Simulation summary

CdZn3Se4 (P-43m) was studied in HSE06 hybrid DFT, where its lattice thermal conductivity in its best direction at 300 K by the Boltzmann equation in HSE06 equals 8.83 W/(m K). Within HSE06 hybrid DFT, Ca2Ta2O7 (Fd-3m) is found to have a lattice thermal conductivity in its best direction at 300 K by the Boltzmann equation in HSE06 of 3.20 W/(m K). Within HSE06 hybrid DFT, Cu$_{3}$VTe$_{2}$Se$_{2}$ (Cmm2) (temperature: 300) is found to have a lattice thermal conductivity in its best direction at 300 K by the Boltzmann equation in HSE06 of 4.62 W/(m K), a mean lattice thermal conductivity with one isotope of each element at 300 K by the Boltzmann equation in HSE06 of 4.57 W/(m K), a share of the heat-carrying phonons' scattering that is by four-phonon collisions at 300 K by the Boltzmann equation in HSE06 of 11.4 %, a free path beyond which half of the heat is carried at 300 K by the Boltzmann equation in HSE06 of 75.2 nm, a lattice thermal conductivity along a at 300 K by the Boltzmann equation in HSE06 of 4.62 W/(m K) and a lattice thermal conductivity along b at 300 K by the Boltzmann equation in HSE06 of 4.56 W/(m K). Within HSE06 hybrid DFT, Mg$_{2}$B$_{2}$O$_{5}$ (P$\bar{1}$) is found to have a lattice thermal conductivity in its best direction at 300 K by the Boltzmann equation in HSE06 of 11.17 W/(m K).